{"compound": "Mn22GaC6", "space_group": "#2", "method": "DFT (r2SCAN)", "E above hull [meV atom⁻¹]": 87, "atomisation energy per atom [eV/atom]": 4.13, "N(EF) [per eV per atom]": 0.59, "unrenormalised electronic heat capacity coefficient [mJ/(mol K²)]": 40.6, "calculated density [g/cm³]": 7.23}
{"compound": "Ru2Co11NiZn2", "space_group": "#139", "system": "+1% biaxial strain in the (001) plane", "method": "PBEsol+DMFT", "Sommerfeld constant [mJ/(mol K²)]": 169.8}
{"compound": "K3Pu2ZrSe6", "space_group": "C2/m", "method": "r²SCAN+rVV10", "E above hull [meV atom⁻¹]": 9, "atomisation energy per atom [eV/atom]": 4.44, "N(EF) [per eV per atom]": 0.46, "unrenormalised electronic heat capacity coefficient [mJ/(mol K²)]": 13.1, "calculated density [g/cm³]": 5.67, "formation energy E_f calculated with spin–orbit coupling (SOC) [eV/atom]": -1.727}
{"compound": "AgPt2S3", "space_group": "#164", "system": "element: Ag", "method": "r²SCAN, harmonic", "first phonon band gap edge ratio from r2SCAN (upper/lower, 1 when there is no gap)": 1.32, "zero-point energy (ZPE) calculated with r2SCAN [meV atom⁻¹]": 38.2, "vibrational entropy S_vib at 298 K (r2SCAN) [J/(mol K)]": 190.2, "silver phonon band centre ωav (r2SCAN) [1/cm]": 84, "mean force constant of Ag (r2SCAN) [N/m]": 50, "square root of the one-axis MSD of silver atoms at 0 K calculated with the r²SCAN functional [angstrom]": 0.0465}
{"compound": "LiMnC", "space_group": "Fddd", "method": "DFT (r2SCAN)", "E above hull [meV atom⁻¹]": 68, "atomisation energy per atom [eV/atom]": 4.16, "N(EF) [per eV per atom]": 0.41, "unrenormalised electronic heat capacity coefficient [mJ/(mol K²)]": 2.88, "calculated density [g/cm³]": 4.06}
{"compound": "Au2Pb with Zn substituted for 3 of the 16 Au atoms and Bi for 2 of the 8 Pb atoms", "method": "DFT (r2SCAN)", "relative volume of formation [%]": -4.77, "enthalpy of formation [eV/atom]": -0.0822, "energy relative to competing phases [eV/atom]": 0.026}
{"compound": "Ta5NbTe6", "space_group": "#189", "method": "PBEsol+DMFT", "Sommerfeld constant [mJ/(mol K²)]": 22.73}
{"compound": "La2Pd3GeSi4", "space_group": "P-4m2", "method": "DFT (r2SCAN)", "E above hull [meV atom⁻¹]": 52, "atomisation energy per atom [eV/atom]": 5.08, "N(EF) [per eV per atom]": 0.36, "unrenormalised electronic heat capacity coefficient [mJ/(mol K²)]": 8.5, "calculated density [g/cm³]": 7.00}
{"compound": "NbRh2Au", "space_group": "#123", "method": "DFT (r2SCAN)", "E above hull [meV atom⁻¹]": 48, "atomisation energy per atom [eV/atom]": 5.57, "N(EF) [per eV per atom]": 0.28, "unrenormalised electronic heat capacity coefficient [mJ/(mol K²)]": 2.68, "calculated density [g/cm³]": 13.43, "formation energy E_f calculated with spin–orbit coupling (SOC) [eV/atom]": -0.403}
{"compound": "ordered In0.125Ga0.875N", "space_group": "#8", "method": "DFT (r2SCAN)", "CV at 50 K [J/(mol K)]": 4.2, "CV at 100 K [J/(mol K)]": 13.6, "CV at 200 K [J/(mol K)]": 27.0, "CV at 298 K [J/(mol K)]": 35.6, "CV at 600 K [J/(mol K)]": 45.2, "CV at 1000 K [J/(mol K)]": 48.2}
{"compound": "Rb4AuBr7", "space_group": "#12", "method": "r²SCAN+rVV10", "E above hull [meV atom⁻¹]": 69, "atomisation energy per atom [eV/atom]": 2.81, "N(EF) [per eV per atom]": 0.06, "unrenormalised electronic heat capacity coefficient [mJ/(mol K²)]": 1.8, "calculated density [g/cm³]": 4.06, "formation energy E_f calculated with spin–orbit coupling (SOC) [eV/atom]": -1.347}
{"compound": "Mg6CrS8", "space_group": "Fm-3m", "method": "DFT (r2SCAN)", "vibrational contribution to the entropy at 50 K [J/(mol K)]": 24, "vibrational contribution to the entropy at 100 K [J/(mol K)]": 102, "vibrational contribution to the entropy at 200 K [J/(mol K)]": 274, "vibrational contribution to the entropy at 298 K [J/(mol K)]": 404, "vibrational contribution to the entropy at 600 K [J/(mol K)]": 652, "vibrational contribution to the entropy at 1000 K [J/(mol K)]": 840}
{"compound": "AgAl3", "space_group": "#63", "method": "DFT (PBEsol)", "lowest optical phonon frequency at Γ (imaginary shown as negative) [1/cm]": 70.70, "mean coefficient of linear thermal expansion at T = 300 K [ppm/K]": 19.72, "thermodynamic Grüneisen parameter γth at 300 K": 2.272, "heat capacity Cp at 300 K [J/(mol K)]": 97.76, "entropy at 298.15 K [J/(mol K)]": 131.28}
{"compound": "CoBi3", "space_group": "#14", "method": "r²SCAN+rVV10", "E above hull [meV atom⁻¹]": 133, "atomisation energy per atom [eV/atom]": 3.03, "N(EF) [per eV per atom]": 0.45, "unrenormalised electronic heat capacity coefficient [mJ/(mol K²)]": 4.24, "calculated density [g/cm³]": 10.84, "formation energy E_f calculated with spin–orbit coupling (SOC) [eV/atom]": 0.177}
{"compound": "MnB", "space_group": "Cmcm", "system": "+2% biaxial strain in the (001) plane", "method": "PBEsol+DMFT", "Sommerfeld constant [mJ/(mol K²)]": 19.820, "measured": "unstrained MnB (Pnma): Sommerfeld coefficient = 5.48 mJ/(mol K²)"}
{"compound": "laihunite (Fe3Si2O8)", "method": "r²SCAN, harmonic, at constant volume", "harmonic vibrational heat capacity at 298 K calculated with r2SCAN [J/(mol K)]": 228}
{"compound": "MgCd2Se3", "space_group": "P-3m1", "method": "DFT (PBEsol)", "entropy at 298.15 K [J/(mol K)]": 252.00}
{"compound": "LiCuUTe3", "space_group": "#11", "method": "r²SCAN+rVV10", "E above hull [meV atom⁻¹]": 25, "atomisation energy per atom [eV/atom]": 4.02, "N(EF) [per eV per atom]": 0.23, "unrenormalised electronic heat capacity coefficient [mJ/(mol K²)]": 3.30, "calculated density [g/cm³]": 7.34, "formation energy E_f calculated with spin–orbit coupling (SOC) [eV/atom]": -0.803}
{"compound": "K3Fe2Br8", "space_group": "#2", "method": "r²SCAN+U+rVV10", "E above hull [meV atom⁻¹]": 55, "N(EF) [per eV per atom]": 0.65, "unrenormalised electronic heat capacity coefficient [mJ/(mol K²)]": 19.9, "calculated density [g/cm³]": 3.36}
{"compound": "Sr2PdZnN", "space_group": "#11", "method": "DFT (r2SCAN)", "E above hull [meV atom⁻¹]": 72, "atomisation energy per atom [eV/atom]": 3.39, "N(EF) [per eV per atom]": 0.42, "unrenormalised electronic heat capacity coefficient [mJ/(mol K²)]": 5.00, "calculated density [g/cm³]": 5.33}
{"compound": "NbIr", "space_group": "#62", "method": "PBEsol+DMFT", "Sommerfeld constant [mJ/(mol K²)]": 3.132}
{"compound": "Zr4Nb2C3Bi3", "space_group": "#15", "method": "DFT (r2SCAN)", "E above hull [meV atom⁻¹]": 82, "atomisation energy per atom [eV/atom]": 6.05, "N(EF) [per eV per atom]": 0.51, "unrenormalised electronic heat capacity coefficient [mJ/(mol K²)]": 14.3, "calculated density [g/cm³]": 9.27, "formation energy E_f calculated with spin–orbit coupling (SOC) [eV/atom]": -0.590}
{"compound": "VW", "space_group": "Imma", "method": "PBEsol+DMFT", "Sommerfeld constant [mJ/(mol K²)]": 4.494}
{"compound": "HfTiZnIn", "space_group": "P4mm", "method": "PBEsol+DMFT", "Sommerfeld constant [mJ/(mol K²)]": 12.324}